DFT results

crystal & space group & case & functional & remark & result \\
\hline
RhSi$_2$O(PO$_4$)$_3$ & P321 & - & DFT-r2SCAN & - & energy above the convex hull 6 meV/atom; cohesive energy 5.60 eV/atom; ρ 3.05 g/cm^3 \\
CuVF$_6$ & P$\bar{1}$ & (010) facet & DFT-r2SCAN & - & surface ionization energy 7.43 eV \\
MgRhIn4 & Pmma & - & DFT-r2SCAN & - & lightness (L*) 85; colour parameter a* 0.00; CIELAB yellow-blue coordinate b* 2; CIELAB chroma C* 2 \\
rubidium selenate & Pnma & - & DFT-r2SCAN & without LO-TO splitting & top zone-centre optical mode 892 cm-1 \\
strontium peroxide & Cmcm & - & HSEsol & - & theoretical bandgap 4.36 eV \\
FrZn4P3 & P4/mmm & - & r2SCAN shifted to the HSE06 gap & - & theoretical absorption edge offset above E$_g$ 1.30 eV; threshold energy for direct absorption of 10 per micrometer 3.03 eV; coefficient of direct absorption for 589 nm light 0.85 per μm; maximum theoretical PV efficiency for a 0.5-micrometer-thick absorber (direct absorption only) 11.1 % \\
yttrium molybdate & Pba2 & F$_{O}$, 4c site (0.18, 0.37, 0.64), most favorable growth conditions for this defect & r2SCAN with HSE06 band edges & - & formation energy (E$_F$ = E$_g$/2) 0.45 eV \\
LaIrPdSn$_2$ & P4/nmm & - & DFT-r2SCAN & - & lightness (L*) 72; colour parameter a* 3; CIELAB yellow-blue coordinate b* 5; CIELAB chroma C* 6 \\
AgSnSe2 & R-3m & - & DFT-r2SCAN & - & worst-axis resistivity scaling figure of merit ρ$_0$ × λ 22.6 ×10⁻¹⁶ Ω m² \\
CaSnO$_3$(001) [Pnma] covered by Co(10$\bar{1}$1) [P6$_3$/mmc] & - & - & r2SCAN+rVV10 with HSE06 band edges & this method failed a lab check: a barrier's change between two metals on one substrate & n-type SBH 0.669 eV; p-type SBH 3.54 eV \\
AgZnGaS$_3$ & Cm & - & DFT-HSE06 & - & N$_v$*K* (electrons, HSE06) 1; HSE06 electron effective mass along the lightest direction 0.18 m0; HSE06 electron effective mass along the heaviest direction 0.24 m0; minimum vertical separation between the two lowest conduction bands near the CBM (HSE06) 1.67 eV; assured HSE06 conduction-band complexity factor 1; assured electron density-of-states effective mass (HSE06) 0.20 m0 \\
WMo3Se8 & P-6m2 & - & GFN1-xTB (tight binding) & doubtful: it relaxed to a cell whose proportions differ from the given one's by over 8% & lowest zone-center optical phonon frequency (negative if imaginary) 11.23 cm-1 \\